Cu$_{3}$Au(111) on top of CaTiO$_{3}$(100) (orthorhombic perovskite structure)
functional: r2SCAN+rVV10 with HSE06 band edges
Schottky barrier to the conduction band: 0.27 eV

Ge$_{3}$Si$_{4}$C$_{3}$ [R3m]
functional: GGA-PBEsol
remark: doubtful
DOS within ~0.2 eV of E$_{F}$: 0.172 states/eV per atom